Calculated properties

[HSE06, with the vacuum from r2SCAN+rVV10] copper tantalum telluride (Cu3TaTe4) (P-43m), (110)-oriented surface: surface ionization energy I from DFT-HSE06 = 4.79 eV, depth of the HSE06 conduction band edge below the vacuum level at the most stable surface = 3.14 eV
[HSE06, with the vacuum from r2SCAN+rVV10] UTiO5(101) surface (Pbcm): surface ionization energy I from DFT-HSE06 = 7.48 eV, depth of the HSE06 conduction band edge below the vacuum level at the most stable surface = 4.74 eV
[HSE06, with the vacuum from r2SCAN+rVV10] chalcopyrite silver gallium sulfide(110) surface: surface ionization energy I from DFT-HSE06 = 6.51 eV, depth of the HSE06 conduction band edge below the vacuum level at the most stable surface = 4.15 eV
[HSE06, with the vacuum from r2SCAN+rVV10] BiNbO3Cl2(001) surface (C2/m): surface ionization energy I from DFT-HSE06 = 7.75 eV, depth of the HSE06 conduction band edge below the vacuum level at the most stable surface = 5.62 eV
[HSE06, with the vacuum from r2SCAN+rVV10] BaHg2CdS4 (I222), (010) surface: surface ionization energy I from DFT-HSE06 = 7.14 eV, surface electron affinity χ calculated with HSE06 = 4.77 eV
[HSE06, with the vacuum from r2SCAN+rVV10] indium antimonate (InSbO4) (P21212), (011)-oriented surface: surface ionization energy I from DFT-HSE06 = 8.73 eV, depth of the HSE06 conduction band edge below the vacuum level at the most stable surface = 6.29 eV
[HSE06, with the vacuum from r2SCAN+rVV10] Cd(BF4)I(001) surface (C2), atoms: as cut, against: CdTe: surface ionization energy I from DFT-HSE06 = 7.78 eV, surface electron affinity χ calculated with HSE06 = 3.85 eV
[HSE06, with the vacuum from r2SCAN+rVV10] TlLaOF2(001) surface (P4/nmm): surface ionization energy I from DFT-HSE06 = 5.41 eV, surface electron affinity χ calculated with HSE06 = 1.88 eV
[HSE06, with the vacuum from r2SCAN] Bi7CdO6Cl11(001) surface (P-1): surface ionization energy I from DFT-HSE06 = 8.36 eV, surface electron affinity χ calculated with HSE06 = 5.59 eV
[HSE06, with the vacuum from r2SCAN+rVV10] aluminum arsenate (AlAsO4) (R32), (01-12)-oriented surface: surface ionization energy I from DFT-HSE06 = 10.45 eV, surface electron affinity χ calculated with HSE06 = 5.21 eV
[HSE06, with the vacuum from r2SCAN+rVV10] ThZnPN (R-3m), (0001) surface, atoms: as cut: surface ionization energy I from DFT-HSE06 = 4.15 eV, surface electron affinity χ calculated with HSE06 = 2.32 eV
[HSE06, with the vacuum from r2SCAN+rVV10] Tl2CuAlS3 (Cm), (20-3) surface: surface ionization energy I from DFT-HSE06 = 4.89 eV, depth of the HSE06 conduction band edge below the vacuum level at the most stable surface = 3.63 eV